Computed values

crystal; space group; functional; result
Yb2Ni2O7; Fd-3m; r2SCAN+U; energy of formation -2.0 eV/atom
rock-salt CsF; Fm-3m; LDA; hole mass (harmonic mean over directions) 1.554 m_e